Simulation summary

r2SCAN meta-GGA gives Cr2AgAu9 in P4/mmm an abs(m_spin) on Cr (SOC) of 3.87 μ_B and a net spin magnetisation including spin-orbit coupling of 9.10 μB per formula unit.
r²SCAN+rVV10 predicts that In8SnBi6 in R-3 has a plasma energy of 4.90 eV, a Fermi velocity v_F (rms) of 7.97 ×10⁵ m/s, a ρ_0 × λ of 18.0 ×10⁻¹⁶ Ω m², a minimum plasma frequency of 4.20 eV, a largest intraband plasma frequency of 6.07 eV and a product of resistivity and electron mean free path along the most favourable axis of 12.6 ×10⁻¹⁶ Ω m².
r2SCAN meta-GGA predicts that KNpN2 in C2/m (temp. 600 K) has a κ_L ∥ a (within one 100 nm grain) of 5.4 W m⁻¹ K⁻¹, a b-axis κ_ph within one 100 nm crystallite of 3.6 W m⁻¹ K⁻¹ and an intragranular κ_lat along the c axis (grain size 100 nm) of 1.7 W m⁻¹ K⁻¹.
HSE06 hybrid DFT gives Hf2CuSn in P4/mmm a lowest zone-center optical phonon frequency (negative if imaginary) of 95.27 cm^-1.
DFT (PBEsol) predicts that Mg3HgS4 in P-43m has a formation energy of -1.1 eV per atom.
r2SCAN meta-GGA predicts that the (01-12) surface plane of Sr2Zr7O16 in R-3 (O termination above O, O, Zr and Sr) has a surface energy σ of 1.7 J/m2.
r2SCAN meta-GGA gives VIrGa in P-62m a maximum spin moment within an atomic sphere of 0.83 μ_B.
r2SCAN meta-GGA gives Pd3In7 in Im-3m a CIELAB lightness L* of 86, a redness (a*) of 0.00, a b* of -2 and a chroma in the CIE L*a*b* colour space of 2.
r2SCAN meta-GGA predicts that Na2Mo2O7 in P-1 has an energy above hull (E_hull) of 45 meV per atom, a cohesive energy of 5.19 eV per atom and a mass density of 3.13 g/cm³. As measured, Na2Mo2O7 (orthorhombic, Cmce) has a density of 3.53 g/cm³.
r²SCAN+rVV10 gives ZrSnS3 in Pnma (at 300 K) a lattice thermal conductivity (k_L) of 1.8 W m⁻¹ K⁻¹, a κ_L (isotopically pure) of 1.8 W m⁻¹ K⁻¹, a κ_lat (grain size 100 nm) of 1.3 W m⁻¹ K⁻¹, a lattice thermal diffusivity α_L of 1.1 mm²/s, a heat capacity at constant volume (C_v) of 1.59 MJ/(m³ K) and a C_v-weighted anharmonic phonon linewidth as % of frequency of 3.1.
r2SCAN meta-GGA predicts that YPd2Ga3 in P6/mmm has a NN Pd–Ga separation of 2.62 Å and a NN Y–Pd separation of 3.06 Å.
DFT-LDA gives Cs2Rb2Cu2PAs in Pm a reciprocal of the direction-averaged inverse hole effective mass of 0.971 m_e.
r²SCAN+rVV10 gives Bi2S3 in R-3m a mass density of 6.52 g/cm³, a decomposition energy (negative if stable) of 33 meV per atom and a cohesive energy of 3.29 eV per atom. Experiment gives Bi2S3 (Pnma) a cohesive energy of 1393.7 kJ/mol (298 K, enthalpy of atomisation at 298.15 K). Experiment gives Bi2S3 (orthorhombic, Pnma) a density of 6.78 g/cm³ (298 K).
PET-MAD-S 1.6 (machine-learned potential) predicts that In2Al2N3As in Cm (in the In2Al2N3P lattice) has a lowest zone-center optical phonon frequency (negative if imaginary) of 85.02 cm^-1.
HISS predicts that TiRh in P2/m has a calculated band gap of 0.0 eV. Measurements on TiRh (phase not stated) find a band gap of 0 eV (a metal, no gap).
r²SCAN+rVV10 predicts that KPuTeS in R3m has a formation energy of -1.7 eV per atom.